First-principles data

Li3YSb2 [P-3m1]; HSE06; net moment per formula unit: 0.00 μB